Computed values

Formula  Symmetry  Functional  Result
Al₆GaP₇  I-4m2, No. 119  PBEsol  unit-cell volume 571.8 Å³; number of atoms in the cell 28
ullmannite-type IrBiS  -  HSE06  unit-cell volume 232.2 Å³; number of atoms in the cell 12
Al₂Be₃EuO₇  Cm, No. 8  r2SCAN  unit-cell volume (Z = 2) 236.1 Å³; volume per atom 9.080 Å³
TiS₃ (titanium trisulphide)  P2₁/m, No. 11  PBE  unit-cell volume (8 atoms) 166.5 Å³; volume per atom 20.81 Å³
TeAt₂  P1, No. 1  r2SCAN+rVV10  unit-cell volume (6 atoms) 326.0 Å³
Zn₂PbPSb  P4mm, No. 99  LDA  unit-cell volume (5 atoms) 117.3 Å³; volume per atom 23.47 Å³
TiHf₂SiO₈  I-4m2, No. 119  PBEsol  unit-cell volume 273.9 Å³; number of atoms in the cell 24
MgY₃Sr₃Te₈  R-3m, No. 166  r2SCAN+rVV10  unit-cell volume (hexagonal axes) 1531 Å³; number of atoms in the cell 45
Y3Ga2Sn2  C2/m  PBEsol  unit-cell volume (14 atoms) 335.0 Å³
GeMoO₆P  P2₁/c, No. 14  r2SCAN+U+rVV10  unit-cell volume (36 atoms) 447.8 Å³
MnNbTaB₄  Imm2, No. 44  PBEsol  unit-cell volume (Z = 2) 132.9 Å³
Al₃Ba  P6₃/mmc, No. 194  r2SCAN  unit-cell volume 219.6 Å³; number of formula units Z 2